Compound; Space group; System; Method; Result
NbPd; P4/mmm; -; DFT-r2SCAN; computed band gap 0.00 eV
BaSc2FeO6; R-3; +1.5% shear deformation between [0001] and [1-100]; DFT-PBEsol; magnetic moment per atom 0.20 μB/atom